Computed values

We ran r2SCAN with HSE06 band edges on S on F's site in SrCuSF (space group P4/nmm) (in the growth that favours it most) (remark: further charges may be stable) and found that its formation energy E_f of the defect with charge 0 for a Fermi level at the top of the valence band is 3.39 eV and its formation energy E_f of the defect with charge -1 for a Fermi level at the top of the valence band is 3.71 eV.
We ran DFT (r2SCAN) on CaLaSn (space group I4/mmm) and found that its Sn 5p orbital occupancy per atom is 3.6 and its DOS-weighted average of E − EF over occupied Sn 5p states is -1.45 eV.
When a substitutional fluorine impurity at the oxygen site in molybdite (MoO3) (site 4c at 0.09 0.25 0.52) is calculated with hybrid DFT (HSE06) (remark: further charges may be stable), the full width at half maximum of the emission band at 300 K for hole capture at charge 0 is 0.55 eV.
We ran r2SCAN+U on inverse spinel NiGa2O4 (space group Imma) (at 600 K) and found that its κL along a is 15 W/m·K, its lattice thermal conductivity along [010] is 15 W/m·K and its phonon thermal conductivity parallel to c is 16 W/m·K.
We ran r2SCAN+rVV10 on AgSb2Se4 (space group C2/m) and found that its Vzz(Ag) is 4.18 ×10²¹ V/m², its asymmetry parameter η of the Ag EFG tensor is 0.30, its Vzz(Sb) is 3.55 ×10²¹ V/m², its asymmetry parameter η of the Sb EFG tensor is 0.15, its size of the Sb NMR quadrupolar coupling CQ is 46.6 MHz and its highest Sb NQR frequency is 13.9 MHz.
When Cs2LiAlCl6 (space group Fm-3m) is calculated with vdW-DF-cx (remark: doubtful), the direction-averaged hole mass mh (harmonic mean) is 1.332 m0.
We ran DFT (PBEsol) on TaAsS (space group P21/c) and found that its lowest optical-branch frequency at the BZ center (negative for an imaginary mode) is 38.40 cm^-1.
When Dy2O3 (space group Ia-3) is calculated with DFT (r2SCAN) (remark: 4f levels left out), the distance to the convex hull is 0.0 meV per atom and the theoretical density is 8.33 g/cm³. In experiments on it, the density is 8.15 g/cm³ (bcc).
When (HNO3)(XeF2) (space group Pnma) is calculated with r2SCAN+rVV10, the CBM effective mass is 4.40 m0.
We ran DFT (r2SCAN) on LaPt2In2 (space group I4/mmm) and found that its L* is 69, its redness (a*) is 11, its b* coordinate in CIELAB colour space is -5 and its chroma C* is 12.
When amorphous Hf–Cu alloy (58 at.% Hf and 42 at.% Cu) is calculated with DFT (r2SCAN) (remark: a learned potential made the glass), the isochoric specific heat capacity from harmonic phonons at 500 K is 0.189 J g⁻¹ K⁻¹ and the isochoric specific heat capacity from harmonic phonons at 600 K is 0.190 J g⁻¹ K⁻¹.
When La2Cu2O5 (space group Pbam) is calculated with DFT (r2SCAN), the distance to the convex hull is 13 meV per atom, the cohesion energy is 5.71 eV atom⁻¹ and the theoretical density is 7.21 g/cm³.